First-principles data

crystal, symmetry, system, functional, remark, result
rock-salt ScN, Fm-3m, holes, r2SCAN + spin-orbit coupling, "The undoped crystal's own electrons and holes change the coefficient by 10 μV/K or more up to 10¹⁹ per cm³ at 600 K and up to 10²⁰ at 900 K, and the second set's often at heavier doping and lower temperature too. Those values, of which some even have their sign reversed, hang on the gap, and on giving electrons and holes the same relaxation time. r2SCAN usually makes a gap too narrow. HSE06 gives these bands a gap of 0.91 eV", Seebeck coefficient at 300 K and a carrier concentration of 1e+18 cm⁻³ 484 uV/K; Seebeck coefficient at 300 K and a carrier concentration of 1e+19 cm⁻³ 294 uV/K; Seebeck coefficient at 300 K and a carrier concentration of 1e+20 cm⁻³ 124 uV/K; Seebeck coefficient at 300 K and a carrier concentration of 1e+21 cm⁻³ 33 uV/K
ZnInAsSe, R3m, electron carriers, HSE06 + spin-orbit coupling, -, Seebeck coefficient at 300 K and a carrier concentration of 1e+18 cm⁻³ -185 uV/K; Seebeck coefficient at 300 K and a carrier concentration of 1e+19 cm⁻³ -59 uV/K
YAlS3, Pnma, valence-band holes, HSE06 + spin-orbit coupling, -, Seebeck coefficient at 300 K and a carrier concentration of 1e+18 cm⁻³ 481 uV/K; Seebeck coefficient at 300 K and a carrier concentration of 1e+19 cm⁻³ 289 uV/K; Seebeck coefficient at 300 K and a carrier concentration of 1e+20 cm⁻³ 134 uV/K; Seebeck coefficient at 300 K and a carrier concentration of 1e+21 cm⁻³ 48 uV/K
Ca6Sn2NF, Fm-3m, electron carriers, HSE06 + spin-orbit coupling, -, Seebeck coefficient at 300 K and a carrier concentration of 1e+18 cm⁻³ -348 uV/K; Seebeck coefficient at 300 K and a carrier concentration of 1e+19 cm⁻³ -166 uV/K; Seebeck coefficient at 300 K and a carrier concentration of 1e+20 cm⁻³ -55 uV/K